DFT results

r²SCAN run on ordered Mg1.5Zn0.5Hf2Co3 (Pm, No. 6) finished: formation energy = 0.02 eV per atom
r2SCAN+U run on CsPu2O6 (cesium plutonium oxide) (P-1, No. 2) finished: magnetization = 0.33 T
r2SCAN+rVV10 run on Ag(C4H6N2S)(NO3) (P2_1/c, No. 14) finished: self-trapping energy for holes = 0.81 eV, self-trapped hole level depth = 1.75 eV
r²SCAN run on TmNiGe (thulium nickel germanide) (Pnma, No. 62), (101) slab, Tm2NiGe-terminated, with NiGe beneath finished: surface energy σ = 1.30 J m⁻²
r2SCAN+rVV10 run on Cs3Ca2Br7 (cesium calcium bromide) (I4/mmm, No. 139) finished: formation energy = -2.22 eV per atom
LDA run on Zr3SiO8 (I-42m), on the lattice of Zr3GeO8 finished: calculated minimum direct band gap = 3.973 eV
r2SCAN+U run on spinel CdFe2O4, neutral O monovacancy (V_O) finished: change in total cell magnetization due to one vacancy = 0.00 Bohr magnetons
r2SCAN+rVV10 run on Pm-3n V3Sn(111) on F-43m BeS(111)A, fit 4 (remark: this method failed a lab check: work of separation) finished: work per unit area to separate the interface into two free surfaces = 2.59 J m⁻²
r²SCAN run on Hf-Pd-Ag compound HfPdAg (P4/nmm, No. 129) finished: formation energy = -0.49 eV per atom
r²SCAN run on Sr2CrN3 (strontium chromium nitride) (P-1, No. 2) finished: NN Cr–N separation = 1.70 Å, NN Sr–N separation = 2.63 Å
r2SCAN and r2SCAN+rVV10 run on AgCd2GaSe4 (silver cadmium gallium selenide) (I-42m, No. 121) (remark: signs depend on the cell's orientation) finished: r41 = 3.87 pm/V, r63 = 3.43 pm/V
r²SCAN run on Ca-Ir-Pt compound Ca2Ir2Pt (Immm, No. 71) finished: calculated bandgap energy = 0.00 eV
r2SCAN+U run on Mn2Sn(PO4)3 (R-3c, No. 167) finished: volume scaling exponent of the magnetic moment = 0.16, hydrostatic bulk modulus = 136 GPa
r²SCAN run on Y-Pd-Pt-Ga compound Y2PdPtGa4 (Amm2, No. 38) finished: imaginary part of the interband dielectric function at 0.5 eV = 32, imaginary part of the interband dielectric function at 0.75 eV = 27, imaginary part of the interband dielectric function at 1 eV = 22, imaginary part of the interband dielectric function at 1.25 eV = 24, imaginary part of the interband dielectric function at 1.5 eV = 27, imaginary part of the interband dielectric function at 2 eV = 19
r²SCAN run on ordered CaS0.25Se0.75 (R-3m, No. 166) finished: formation energy = -2.35 eV per atom
r²SCAN run on Th2S5 (thorium sulfide) (Pbcn, No. 60) finished: formation energy relative to the convex hull = 0.0 meV per atom, crystal binding energy relative to isolated atoms = 5.81 eV per atom, crystallographic density Dx = 6.90 g/cm^3, ΔEf with SOC = -2.001 eV per atom; vs measured: density = 6.92 g/cm³ (pycnometry)
r2SCAN+U run on CaMoSiO5 (C2/c, No. 15) finished: mean on-site interatomic force constant (IFC) for Ca = 108 N/m, mean on-site interatomic force constant (IFC) for Mo = 466 N/m, mean on-site interatomic force constant (IFC) for Si = 693 N/m, mean on-site interatomic force constant (IFC) for O = 264 N/m
r2SCAN+rVV10 run on AgIn2SbTe2 (Cmc21) finished: EFG tensor eigenvalue Vzz for Ag = -4.60 ×10²¹ V/m², EFG asymmetry parameter η at the Ag site = 0.78, EFG tensor eigenvalue Vzz for In = -12.4 ×10²¹ V/m², EFG asymmetry parameter η at the In site = 0.14, In quadrupolar coupling constant CQ (absolute value) = 232 MHz, max. NQR freq. (In) = 38.6 MHz
HSE06 run on Ba2RuFeO6 (barium ruthenium iron oxide) (Fm-3m, No. 225), Fe-site Ir (Ir_Fe), 1 in 4 (remark: not the ground state; doubtful: the cells may be in different spin or electronic states, so their differences needn't come from the stated change) finished: M_tot per cell = 21 Bohr magnetons
r2SCAN+rVV10 run on C12H20N14Ni (P-1, No. 2) finished: formation energy relative to the convex hull = 217 meV per atom, crystal binding energy relative to isolated atoms = 4.51 eV per atom, crystallographic density Dx = 1.78 g/cm^3
r²SCAN run on FrPuF6 (francium plutonium fluoride) (R-3, No. 148) finished: magnetization = 0.22 T
r2SCAN+rVV10 shifted to the HSE06 gap run on C10H6Cl4CuF2N2 (P-1, No. 2) finished: threshold energy for direct absorption of 1 per micrometer = 3.41 eV, calculated blueshift of the absorption onset from the bandgap = 0.01 eV, threshold energy for direct absorption of 10 per micrometer = 4.90 eV, optical absorption coefficient for vertical transitions at a wavelength of 589 nm = 0.00 per μm, ideal solar conversion efficiency of a 0.5 micron thick PV cell without phonon-assisted absorption = 0.6 %
HSE06 run on Ce2CuScS5 (Cmc21) finished: calculated minimum direct band gap = 0.99 eV
HSE06 + spin-orbit coupling run on Au2SnS3 (gold tin sulfide) (Cmc2_1, No. 36) finished: σaa/τ at zero doping and T = 900 K = 3.5e-05 ×10¹⁸ per Ω m s, undoped electrical conductivity over relaxation time along the b axis at 900 K = 4.5e-05 ×10¹⁸ per Ω m s, intrinsic electrical conductivity in the c direction divided by the relaxation time at 900 K = 5.5e-05 ×10¹⁸ per Ω m s